Calculations on corundum-type Mg4O9Ta2 with r²SCAN+rVV10 (remark: the highest polar mode's) yield a TO phonon at Γ of 770 cm⁻¹.

With DFT (r2SCAN), we obtain for the magnesium platinum rhodium oxide MgPt2RhO6 (space group No. 65) a width of hyperbolic range of 0.94 eV and a mean interband ε2 from 800 to 2500 nm of 2.0.

Calculations on CaYSe2F (space group P4/nmm) with DFT (r2SCAN) yield a vibrational free energy (50 K) of 30 meV/atom, a vibrational free energy (100 K) of 26 meV/atom, a vibrational free energy (200 K) of 6 meV/atom, a vibrational free energy (298 K) of -24 meV/atom, a vibrational free energy (600 K) of -161 meV/atom and a vibrational free energy (1000 K) of -402 meV/atom.

Calculations on V vacancy in zircon-type ScVO4 (space group I41/amd) with r²SCAN with HSE06 band edges (remark: further charges may be stable) yield a unpaired electrons (charge -5) of 0.00.

Calculations on MnNi5 intermetallic (space group No. 65) with DFT (r2SCAN) yield a formation energy of -0.13 eV per atom.

Calculations on Ag3BiTe3 (space group R-3) with r²SCAN+rVV10 yield a shear modulus of 15.0 GPa, a Young's modulus of 39.8 GPa, a Poisson ratio of 0.33, a density of 7.80 g/cm³, a hydrostatic bulk modulus of 38.5 GPa and a universal anisotropy index of 0.47.

With DFT (r2SCAN), we obtain for the cobalt chromium sulfide Co2CrS4 (space group No. 74) a mean spins with what they induce (Cr) of 2.91 μB.

Calculations on a vacant Cl site in Suzuki phase CdCl8Na6 (Wyck. 24e, frac. coords 0.24 0 0, defect's lowest-energy growth limit) with r²SCAN with HSE06 band edges (remark: further charges may be stable) yield a formation energy with Fermi level in mid gap of 0.68 eV.

Calculations on Fe2Ir3Zn intermetallic (space group No. 123) with DFT (r2SCAN) yield a mean interband ε2 from 800 to 2500 nm of 19.

Calculations on BrF4Fr (space group No. 71) with DFT (r2SCAN) yield a field gradient Vzz (Fr) of -8.58 ×10²¹ V/m² and a field gradient's asymmetry (Fr) of 0.42.

With DFT (r2SCAN), we obtain for the uranium rhodium silicide U2RhSi3 (space group No. 191) a mean Bader charge (U) of 1.53 e, a mean Bader charge (Rh) of -1.35 e and a mean Bader charge (Si) of -0.57 e.

With DFT (r2SCAN), we obtain for the cerium rhenium boride CeReB4 (space group No. 55) a mean Bader charge (Ce) of 1.58 e, a mean Bader charge (Re) of 0.36 e and a mean Bader charge (B) of -0.49 e.

Calculations on a vacant Zn site in ordered Hg0.5Zn0.5Se (space group No. 33) (Δμ at the growth limit of lowest defect ΔH_f) with r²SCAN+rVV10 with HSE06 band edges yield a formation energy with Fermi level at valence band top (charge +4) of 1.66 eV, a formation energy with Fermi level at valence band top (charge +3) of 1.36 eV, a formation energy with Fermi level at valence band top (charge +2) of 1.01 eV, a formation energy with Fermi level at valence band top (charge +1) of 1.54 eV, a formation energy with Fermi level at valence band top (charge 0) of 1.34 eV and a formation energy with Fermi level at valence band top (charge -1) of 1.79 eV.

With DFT (r2SCAN), we obtain for CuO8S2Zn (space group No. 12) a distance to the next valence band of its spin of 0.35 eV.

With DFT (r2SCAN), we obtain for GaIrTeO6 (space group P42nm) (temperature: 300) a share of the heat-carrying phonons' scattering that is by four-phonon collisions at 300 K by the Boltzmann equation in r2SCAN of 6.4 % and a free path beyond which half of the heat is carried at 300 K by the Boltzmann equation in r2SCAN of 74.4 nm.

Calculations on In3GaAl2N6 (space group Cm) with PET-MAD-S 1.6 (machine-learned potential) yield a shear modulus (Hill average) of 83.95 GPa, a Young's modulus (Hill average) of 215.7 GPa, a highest zone-centre vibration of the computed cell of 719.2 cm⁻¹, an energy relative to the Pm order with 50% unlike pairs of 0.266 meV/atom, a Poisson's ratio (Hill average) of 0.285 and a Vickers hardness (empirical estimate) of 12.68 GPa.